Calculated properties

compound & symmetry & functional & work function [eV] \\
\hline
NdRhCu (001) surface & Imma, no. 74 & r²SCAN & 3.3 \\